Calculated properties

Task: estimate the r²SCAN result for HfP4O12 (Pbcn).
Answer: ρ_calc 3.39 g/cm³, energy relative to the most stable decomposition products 23 meV/atom and cohesive energy of the solid 5.72 eV/atom

Q: What does r²SCAN give for Cs2Pb2Po(CO3)F2 (P-6m2)?
A: The ρ_calc is 6.24 g/cm³, the energy relative to the most stable decomposition products is 30 meV/atom and the cohesive energy of the solid is 4.23 eV/atom.

Task: estimate the r²SCAN result for Sc6In2N5 (P63/mmc).
Answer: ρ_calc 5.13 g/cm³, energy relative to the most stable decomposition products 33 meV/atom, cohesive energy of the solid 5.82 eV/atom and electronic density of states at the Fermi level N(EF) 0.23 per eV per atom

Task: estimate the a learned potential result for a-Si0.87Al0.13O1.43N0.34.
Answer: volumetric mass density 2.469 g/cm³, number density (ρN) 74.071 atoms/nm³ and average cation coordination number 4.009

Task: estimate the a learned potential result for a-Ge13Si13As7Se67 (at.%).
Answer: volumetric mass density 3.581 g/cm³, number density (ρN) 30.266 atoms/nm³ and ⟨r⟩ 2.595

Q: What does r²SCAN give for CoN2 (cobalt pernitride) (Pa-3)?
A: The ρ_calc is 6.23 g/cm³, the energy relative to the most stable decomposition products is 232 meV/atom, the cohesive energy of the solid is 4.55 eV/atom and the electronic density of states at the Fermi level N(EF) is 0.52 per eV per atom.

Q: What does r²SCAN give for Mg2Hg4SSe5 (P3m1)?
A: The ρ_calc is 6.331 g/cm³, the nearest-neighbor distance averaged over all atoms is 2.602 Å, the unit-cell parameter a is 4.296 Å, the unit cell dimension c is 20.97 Å and the ⟨d⟩ from the Mg site to its 4 NNs is 2.576 Å.

Q: What does r²SCAN give for BaAlTaO5 (barium aluminum tantalum oxide) (C2/c) (remark: elastically unstable)?
A: The ρ_calc is 6.26 g/cm³.